Computed values

crystal & symmetry & system & functional & remark & result \\
\hline
YCu$_2$ScTe$_4$ & #10 & free holes & HSE06 + spin-orbit coupling & - & Seebeck coefficient at 900 K (doping 1e+18 per cm³) 191 μV/K; Seebeck coefficient at 900 K (doping 1e+19 per cm³) 328 μV/K; Seebeck coefficient at 900 K (doping 1e+20 per cm³) 174 μV/K \\
Ca$_2$GeAs$_2$ & #14 & - & HSE06 & - & computed least direct gap 1.19 eV; computed band gap with spin-orbit coupling 0.87 eV \\
CaSn$_2$F$_6$ & #2 & - & HSE06 & - & computed band gap 4.30 eV \\
Rb$_2$Li$_2$SiO$_4$ & #2 & substitutional Ce on the Li site, 2i site at (0.2, 0.59, 0.42) & r²SCAN with HSE06 band edges & - & transition level above valence band (+3/+2) 0.66 eV; transition level below conduction band (+3/+2) 5.07 eV; transition level above valence band (+2/+1) 4.06 eV; transition level below conduction band (+2/+1) 1.67 eV; transition level above valence band (+1/0) 5.03 eV; transition level below conduction band (+1/0) 0.70 eV \\
RbCrCl3 & C2/c & - & r²SCAN+U+rVV10 & - & bulk over shear modulus 2.43; longitudinal sound speed 3.15 km/s; transverse sound speed 1.62 km/s; mean sound speed 1.82 km/s; Debye temperature 183 K; minimum lattice thermal conductivity 0.41 W/(m K) \\
LaCe$_2$Pd$_2$Cu$_2$Si$_4$ & #71 & - & r2SCAN & - & volume 19.5 Å³/atom \\
Cs$_2$AgCl(001) slab & #63 & 14.6-Å-thick slab & HISS & - & surface ionization energy 1.83 eV \\
K$_2$LiSnF$_6$ & #166 & - & HSE06 & - & computed band gap 3.52 eV \\
W$_3$Te$_2$Se$_4$ & #187 & - & r²SCAN and r²SCAN+rVV10 & signs depend on the cell's orientation & electrons' part of the Pockels coefficient (r22) -0.29 pm/V \\
SrZrO$_3$ (strontium zirconium trioxide) & #62 & - & perturbation theory (r²SCAN) & - & electronic permittivity, as AMSET was given it 4.2 \\
NbRhGa$_2$ & #123 & - & r2SCAN & - & unscreened plasma energy of free electrons 5.16 eV; least unscreened plasma energy over polarisations 5.03 eV; lowest plasmon 18.64 eV; plasmonic quality −ε1/ε2 at 633 nm 0.03; sunlight absorbed by an opaque piece 41 %; daylight through a 10 nm film 25 % \\
Sr2Ni4SnGe3 & P-4m2 & 119Sn Mössbauer spectrum & r2SCAN & - & isomer shift against CaSnO3 or SnO2 (Sn) 1.79 mm/s; quadrupole splitting (Sn) 1.47 mm/s; field gradient Vzz (Sn) -17.8 ×10²¹ V/m²; field gradient's asymmetry (Sn) 0.00 \\
Ca$_4$NiAu & #15 & - & r2SCAN & - & computed band gap with spin-orbit coupling 0.00 eV \\
VO$_2$ (vanadium(IV) oxide) & #9 & - & r²SCAN+U & - & elastic constant (C44) 55.5 GPa; elastic constant (C55) 56.8 GPa; elastic constant (C66) 49.6 GPa; elastic constant (C15) -3.8 GPa; elastic constant (C25) -20.9 GPa; elastic constant (C35) 21.6 GPa \\
M'-type lutetium orthotantalate & - & for T = 300 K & r2SCAN & - & median speed (heat carriers along the best direction) 1.9 km/s; median lifetime (heat carriers along the best direction) 5.9 ps \\
Cu$_2$MnAl Heusler alloy & - & double counting: following, bands: r2scan, kelvin: 600 & r²SCAN+DMFT at 600 K, paramagnetic, with an assumed rate for phonons & - & paramagnet's resistivity at 600 K by DMFT 114 μΩ cm; paramagnet's Seebeck coefficient at 600 K by DMFT 14.6 μV/K \\
Ca$_2$Bi$_2$Te$_3$SeBr$_2$ & #8 & - & PET-OMat-S+D3(BJ) (machine-learned potential) & - & highest zone-centre vibration of the computed cell 209.7 cm⁻¹; energy of mixing from CaBiSe2Br and CaBiTe2Br in the C2/m structure 2.311 meV/atom \\
LuCo$_3$ & #166 & - & r²SCAN+D3 & - & formation energy -0.17 eV/atom \\
SrRh$_2$SiP & #107 & - & r2SCAN & - & shear modulus 59.1 GPa; Young's modulus 141 GPa; Poisson ratio 0.19; density 6.68 g/cm³; hydrostatic bulk modulus 56.3 GPa; universal anisotropy index 3.2 \\
Ho$_2$SiO$_5$ (holmium oxyorthosilicate) & #14 & for T = 600 K & r2SCAN & - & frequency below which heat is carried in 100 nm grains (50%) 66 cm-1; frequency below which heat is carried in 100 nm grains (90%) 415 cm-1 \\
PbSb2O6-type strontium metaantimonate(10$\bar{1}$0) slab & - & top layer a half-occupied layer of SrO$_2$, then Sb, from the bulk band edges & r2SCAN & - & surface electron affinity 3.34 eV \\
Al$_2$BP$_3$ & #156 & [0001] axis strained uniaxially by +2% & r2SCAN & - & lowest optical phonon at the zone centre (negative if imaginary) 104.4 cm⁻¹; mean lattice thermal conductivity at 300 K 32.26 W/(m K); lattice thermal conductivity across the c axis at 300 K 30.61 W/(m K); lattice thermal conductivity along the c axis at 300 K 35.56 W/(m K); mean lattice thermal conductivity at 300 K with a single isotope of each element 32.40 W/(m K) \\
AgScSbS4 & Imma & - & r2SCAN & - & bulk modulus 68 GPa \\
τ-Ni$_{20}$AlB$_{14}$(100) slab & - & top layer B, then 4 B & r2SCAN & - & surface energy 1.96 J/m2 \\